DFT results

DFT-PBEsol gives TaMo₂SiC₄ (P3m1) a wavenumber of the lowest-lying optical phonon at the Brillouin zone centre (negative if imaginary) of 80.48 cm^-1, an ab-plane electron-phonon resistivity at room temperature of 31.59 μΩ cm, a ρph(300 K) along c of 177.9 μΩ cm, an electron-phonon interaction constant lambda of 0.472 and an electron mean free path λ (300 K) of 6.112 nm.